DFT results

HSE run on RhPSe (R3) finished: calculated direct band gap = 2.21 eV
r²SCAN run on Bi2Mn2S5 (R-3m) finished: crystallographic density D_x = 5.08 g/cm3, cohesion energy = 3.55 eV atom⁻¹